DFT results

Task: estimate the r2SCAN+rVV10 result for CsUH2Cl8 (space group P-1, No. 2).
Answer: calculated Eg 1.69 eV

Task: estimate the r²SCAN result for Co4Al5Si (space group P3m1, No. 156).
Answer: calculated Eg 0.00 eV